DFT results

Calculations on monoclinic iron(III) titanate [C2/m, no. 12] with r2SCAN+U yield a unit-cell volume of 401.9 Å³, a number of formula units Z of 4 and a volume per atom of 12.56 Å³.
Calculations on orthorhombic ZrHgCu2Se2Te2 [Fmm2, no. 42] with r2SCAN+D3(BJ) yield a unit-cell volume of 856.5 Å³, a number of atoms in the cell of 32 and a volume per atom of 26.77 Å³.